{"formula": "AlGa2PAs2", "sg": "Imm2", "xc": "MACE-MPA-0 (machine-learned potential)", "conventional cell volume [Å³]": 270.9, "number of formula units Z": 2}